DFT results

TiW2Mo4Al in R3m, R3m configuration, 50% heteroatomic pairs / optB88-vdW (remark: doubtful: it includes the strain energy of another functional's geometry) / relative energy taking the R-3m atomic ordering with 100% unlike-species pairs as zero 12.79 meV atom⁻¹